{"compound": "trigonal Nb2LiSe4", "space_group": "P-3m1", "method": "r2SCAN+rVV10, harmonic", "lowest phonon among the waves that double the cell (negative if imaginary) by r2SCAN [cm⁻¹]": 18, "highest phonon at Γ without the LO shift by r2SCAN [cm⁻¹]": 317, "lowest optical phonon at Γ (negative if imaginary) by r2SCAN [cm⁻¹]": 38, "mean phonon frequency by r2SCAN [cm⁻¹]": 191, "zero-point energy by r2SCAN [meV per atom]": 35.6, "ratio of the lowest phonon gap's upper edge to its lower (1 if there is no gap) by r2SCAN": 1.06}